{"formula": "RbTiO(PO4) (RTP)", "sg": "No. 33", "xc": "LDA", "volume of the conventional unit cell [Å³]": 859.5, "number of atoms in the cell": 64}
{"formula": "Mg2 Pt3 Sc3", "sg": "No. 193", "xc": "r²SCAN", "unit cell volume (16 atoms) [Å³]": 302.6}
{"formula": "As2 Ga5 P2 Sb1", "sg": "No. 5", "xc": "GFN1-xTB (tight binding)", "conventional cell volume [Å³]": 484.1, "number of formula units Z": 2}
{"formula": "CaRuRhZn3", "sg": "P6/mmm", "xc": "r²SCAN", "cell volume V (Z = 2) [Å³]": 200.4, "volume per atom [Å³]": 16.70}
{"formula": "ReCoBe4", "sg": "F-43m", "xc": "PBE", "conventional cell volume [Å³]": 220.1, "number of formula units Z": 4, "volume per atom [Å³]": 9.170}
{"formula": "K2CuBiF6", "sg": "P4/mmm", "xc": "PBE", "cell volume V [Å³]": 193.1, "number of atoms in the cell": 10}
{"formula": "S3 Se3 Sn2 Ti1", "sg": "No. 156", "xc": "r²SCAN+rVV10", "unit cell volume (Z = 1) [Å³]": 211.1, "volume per atom [Å³]": 23.45}
{"formula": "NiCO3 (nickelous carbonate)", "sg": "No. 167", "xc": "r²SCAN+U", "volume of the conventional unit cell (hexagonal axes) [Å³]": 270.0, "number of formula units Z": 6, "volume per atom [Å³]": 9.000}
{"formula": "HfNb2WC4", "sg": "Cm", "xc": "PBEsol", "unit-cell volume [Å³]": 176.7, "number of atoms in the cell": 16}
{"formula": "Ni2IrO5", "sg": "P-1", "xc": "r²SCAN+U", "cell volume V [Å³]": 323.2, "number of atoms in the cell": 32}
{"formula": "O4 Sn1 Zr1", "sg": "No. 88", "xc": "mBEEF", "cell volume V [Å³]": 276.5, "number of atoms in the cell": 24}
{"formula": "Zr2Pd4ZnAl", "sg": "P-3m1", "xc": "PBEsol", "unit cell volume (Z = 1) [Å³]": 133.4}
{"formula": "Au1 Ge1 Lu1", "sg": "No. 186", "xc": "r²SCAN", "volume of the unit cell (6 atoms) [Å³]": 119.6}
{"formula": "ordered Sn0.5Si0.5O2", "sg": "No. 3", "xc": "PBEsol", "unit cell volume [Å³]": 251.3, "number of atoms in the cell": 18}
{"formula": "F12 Mg1 Rb2 V3", "sg": "No. 12", "xc": "r²SCAN+U", "volume of the unit cell [Å³]": 555.1, "number of formula units Z": 2}
{"formula": "Nb2 O8 Si1 Zr1", "sg": "No. 25", "xc": "PBEsol", "unit cell volume [Å³]": 123.5, "number of atoms in the cell": 12}
{"formula": "Cs2LiLuCl6", "sg": "Fm-3m", "xc": "HSE06", "conventional cell volume [Å³]": 1154, "number of atoms in the cell": 40}
{"formula": "Ga4 In1 Sb5", "sg": "No. 160", "xc": "PBEsol", "volume of the conventional unit cell (hexagonal axes) [Å³]": 892.7, "number of formula units Z": 3, "volume per atom [Å³]": 29.76}
{"formula": "BaSrTi2O6", "sg": "R3m", "xc": "PBEsol", "unit cell volume (hexagonal axes, 30 atoms) [Å³]": 367.1}
{"formula": "TiSiC2", "sg": "P63mc", "xc": "revPBE", "unit cell volume (Z = 2) [Å³]": 96.72}
{"formula": "B1 Co1 Mn1", "sg": "No. 69", "xc": "r²SCAN", "unit-cell volume (Z = 8) [Å³]": 212.2}
{"formula": "ordered In0.75Ga0.25P", "sg": "No. 6", "xc": "PBEsol", "conventional cell volume [Å³]": 191.8, "number of atoms in the cell": 8}
{"formula": "Al6 Co5", "sg": "No. 164", "xc": "r²SCAN", "unit cell volume [Å³]": 135.0, "number of formula units Z": 1}
{"formula": "PbCdTe2", "sg": "P3m1", "xc": "PET-OMAD-S (machine-learned potential)", "cell volume V (4 atoms) [Å³]": 158.7}